Simulation summary

* Sr<sub>2</sub>N (R-3m): r²SCAN (remark: doubtful: it includes the strain energy of another functional's geometry) formation energy per atom -0.69 eV/atom
* Mg<sub>2</sub>AgAu<sub>4</sub>Sn (R-3m): r²SCAN formation energy per atom -0.32 eV/atom